derived from the RPA on the spins' coupling (on r2SCAN+U's orbitals) gives V₄Ni₂O₉ (space group Cc, No. 9) a RPA energy of the ferromagnetic state relative to the most stable antiparallel order of 25 meV per magnetic atom.